Calculated properties

According to r2SCAN+rVV10, C₁₇H₁₃FO₂ (P-1) has a hole mass (along a) of 2.0 m_e and a hole mass (at 4° from the normal to the ab plane) of 22 m_e.
According to r2SCAN, Ca₂BN₂F (Pnma) has a hole mass (along b) of 0.93 m_e, a hole mass (along a) of 1.5 m_e and a hole mass (along c) of 1.9 m_e.
According to r2SCAN+U, CoMn₃O₈ (P6₃mc) has a hole mass (in the ab plane) of 5.7 m_e and a hole mass (along c) of 9.6 m_e.
At the r2SCAN level, BaAc₂ZnO₅ (I4/mcm) shows a hole mass (in the ab plane) of 1.5 m_e and a hole mass (along c) of 1.5 m_e.
According to r2SCAN+rVV10, PbLu₂Te₄ (P2/m) has a hole mass (at 6° from a) of 0.24 m_e, a hole mass (along b) of 0.44 m_e and a hole mass (at 6° from the normal to the ab plane) of 4.4 m_e.
According to r2SCAN+rVV10, C₂₈H₂₂Ag₂Cl₂O₈ (P-1) has a hole mass (at 19° from a) of 3.2 m_e, a hole mass (at 13° from [110]) of 8.2 m_e and a hole mass (at 6° from the normal to the ab plane) of 33 m_e.
At the r2SCAN level, Ca₂VN₃ (Cmc2₁) shows a hole mass (along c) of 1.6 m_e, a hole mass (along b) of 3.3 m_e and a hole mass (along a) of 6.9 m_e.
At the r2SCAN level, Ag2TaV2Se6 (C2/m) shows a hole mass (along b) of 1.8 m_e, a hole mass (at 13° from [10−1]) of 1.8 m_e and a hole mass (at 11° from [101]) of 2.1 m_e.
At the r2SCAN level, MgGa₂SnO₆ (R3) shows a hole mass (in the ab plane) of 2.9 m_e and a hole mass (along c) of 2.3 m_e.
According to r2SCAN, CaMgSi₂O₆ (C2/c) has a hole mass (at 3° from c) of 2.4 m_e, a hole mass (at 3° from the normal to the bc plane) of 23 m_e and a hole mass (along b) of 31 m_e.
At the r2SCAN level, BaCa₂MoN₄ (Pmn2₁) shows a hole mass (along a) of 0.96 m_e, a hole mass (along c) of 4.3 m_e and a hole mass (along b) of 10 m_e.
At the r2SCAN+U level, ScHfWO₆ (P4₂nm) shows a hole mass (in the ab plane) of 14 m_e and a hole mass (along c) of 22 m_e.